| Compound | Space group | Theory | Result |
|---|---|---|---|
| Mg$_{2}$Cu$_{3}$Bi | R$\bar{3}$m, No. 166 | PBEsol | computed band gap 0.00 eV |
| Sr$_{2}$CaAl$_{9}$ | R$\bar{3}$m, No. 166 | r2SCAN | stiffness matrix element C$_{11}$ 104 GPa; stiffness matrix element C$_{12}$ 31.7 GPa; stiffness matrix element C$_{13}$ 34.6 GPa; stiffness matrix element C$_{33}$ 116 GPa; stiffness matrix element C$_{44}$ 34.0 GPa; stiffness matrix element C$_{14}$ -5.9 GPa |
| K$_{2}$MnSi$_{4}$O$_{10}$ | P$\bar{1}$, No. 2 | r²SCAN+U | occupation n_3p per K atom 6.0; K 3p-band center vs. VBM (occupied states) -12.90 eV; occupation n_3d per Mn atom 5.2; Mn 3d-band center vs. VBM (occupied states) -2.08 eV; occupation n_3p per Si atom 0.9; Si 3p-band center vs. VBM (occupied states) -6.40 eV |
| CuBTe$_{2}$ | I$\bar{4}$2d, No. 122 | LDA | bulk modulus 87 GPa |
| AsS$_{2}$ | P2$_{1}$, No. 4 | r²SCAN+rVV10 | conduction-band effective mass along b 0.30 mₑ; electron effective mass at 23° from the normal to the bc plane 1.5 mₑ; electron effective mass along a direction 23° from [001] 2.0 mₑ |
| GdBi$_{2}$O$_{4}$F | P4/mmm, No. 123 | r2SCAN | magnitude of C$_{Q}$(Bi) 313 MHz; highest Bi NQR frequency 52.2 MHz; principal EFG component V$_{zz}$ at the O site -7.01 ×10²¹ V/m²; electric field gradient asymmetry η at the oxygen nucleus 0.88; magnitude of C$_{Q}$(O) 4.34 MHz; highest O NQR frequency 1.17 MHz |
| tetragonal ZrSiO$_{4}$(110)/orthorhombic Ca$_{2}$SnO$_{4}$(010) junction, fit 2 | - | r²SCAN+rVV10 | work of separation per unit area 0.875 J m⁻²; shortest nearest-neighbor distance across the interface 2.01 Å; dipole potential step across the interface 2.00 eV |
| PtSnS | Pca2$_{1}$, No. 29 | r2SCAN | NN Pt–S separation 2.49 Å; NN Sn–S separation 2.52 Å |